compound; space group; case; theory; result
Sr6SnGe2; Immm; -; r²SCAN; "energy above the convex hull 85 meV per atom; E_coh 3.02 eV atom⁻¹; DOS(E_F) 0.18 per eV per atom; bare electronic specific heat coefficient γ 3.87 mJ/(mol K²); crystallographic density D_x 4.03 g/cm3; ΔH_f (incl. SOC) -0.599 eV atom⁻¹"
(1 1 0) RhAl4Ge surface; I41/amd; 4.2 Å thick film; PBEsol+DMFT; linear specific heat coefficient γ 7.170 mJ/(mol K²)